DFT results

* Al7P2As3Sb2 (space group R3m): r2SCAN0 theoretical minimum direct band gap 2.228 eV
* Ba$_{8}$Al$_{10}$O$_{41}$B$_{12}$ (space group #2), Al on the B site (Al$_\text{B}$), Wyckoff 2i, at 0.4 0.72 0.65 in direct coordinates: r2SCAN with HSE06 band edges (0/-2) level relative to the valence band maximum 5.79 eV, (0/-2) level's depth below the conduction band minimum 0.46 eV
* vaterite-type GdBO$_{3}$ (space group #15), T = 300 K: r2SCAN phonon thermal conductivity along the a axis 6.6 W/(m·K), κ$_{ph}$ ∥ b 6.7 W/(m·K), κ$_{ph}$ ∥ c 7.8 W/(m·K)
* AlO(NO3) (space group P-1): r2SCAN+rVV10 net magnetization 0.00 Bohr magnetons per atom
* CuLaOS (space group #129): vdW-DF3-opt2 a 3.968 Å, lattice constant c 8.427 Å [lab value: a = 3.999, c = 8.53 Å (X-ray diffraction)]
* CoFeZrSi$_{2}$ (space group #119): r2SCAN reflectivity (450 nm) 41 %, reflectivity (550 nm) 41 %, reflectivity (633 nm) 47 %, reflectivity (650 nm) 47 %
* In$_{6}$PAsSb$_{4}$ (space group #1), Sn replacing Sb (Sn$_\text{Sb}$) (site 3 of 4), 1 of 8 replaced: HSE06 (remark: doubtful: it includes the strain energy of another functional's geometry) substitution energy 1.04 eV
* SnRhS$_{3}$ (space group #11): r2SCAN+rVV10 imaginary part of the dielectric constant due to interband transitions at 0.5 eV 8.4, imaginary part of the dielectric constant due to interband transitions at 0.75 eV 7.0, imaginary part of the dielectric constant due to interband transitions at 1 eV 5.2, imaginary part of the dielectric constant due to interband transitions at 1.25 eV 15, imaginary part of the dielectric constant due to interband transitions at 1.5 eV 21, imaginary part of the dielectric constant due to interband transitions at 2 eV 12
* Zn$_{2}$CaAs$_{2}$ (space group #164), native Zn interstitial (Zn$_\text{i}$): r2SCAN with HSE06 band edges (remark: further charges may be stable) zero-phonon energy for electron capture at a centre of charge +1 0.77 eV, lattice reorganization energy λ (e⁻ capture, initial q = +1) 0.12 eV, PL band maximum ħω_max for radiative capture of a CBM electron in charge state +1 0.65 eV, emission linewidth at 300 K for electron capture by the +1 charge state 0.18 eV
* In$_{4}$BaGe$_{2}$ (space group #136): r2SCAN magnitude of C$_{Q}$(In) 78.1 MHz, maximum indium nuclear quadrupole resonance (NQR) frequency 13.0 MHz, main component V$_{zz}$ of the EFG tensor at Ge -8.60 ×10²¹ V/m², (V$_{xx}$ − V$_{yy}$)/V$_{zz}$ at the Ge site 0.02, magnitude of C$_{Q}$(Ge) 40.7 MHz, maximum germanium nuclear quadrupole resonance (NQR) frequency 6.79 MHz
* Zr$_{3}$B$_{3}$N (space group #166), spin-orbit: if heavy: r2SCAN lowest principal value of ρ$_{e}$-ph at 300 K from r2SCAN with any correction for spin-orbit interaction 22.50 μΩ-cm, r2SCAN electrical resistivity anisotropy ratio (max/min, including any SOC correction) 1.43, Ziman resistivity ρ$_{e}$-ph at T = 77 K (r²SCAN plus SOC correction, if any) 2.17 μΩ-cm, temperature coefficient of the phonon-limited resistivity at 300 K (r2SCAN, with any spin-orbit correction) 0.448 % per K, Drude relaxation time at 300 K 16.9 fs, r2SCAN plasma frequency 3.40 eV
* Ti$_{3}$Nd$_{2}$BaO$_{10}$ (space group #63): r2SCAN CBM effective mass 0.71 m₀
* NaSrBO3 (space group P21/c): HSE06 theoretical minimum vertical gap between the valence and conduction bands 5.68 eV, theoretical band gap including spin-orbit coupling 5.68 eV
* In$_{4}$NAs$_{3}$ (space group #156), fixed In$_{4}$NP$_{3}$ cell: PET-MAD-S 1.6 (machine-learned potential) lowest optical phonon frequency at Γ (imaginary shown as negative) 27.83 1/cm
* Li4AlBO2N2 (space group Pmmn), (101) surface: r2SCAN VBM depth below vacuum 4.72 eV
* ordered Mg$_{0.5}$Zn$_{0.5}$O (space group #26): r2SCAN specific isochoric heat capacity c$_{v}$ at T = 298 K 0.624 kJ/(kg K)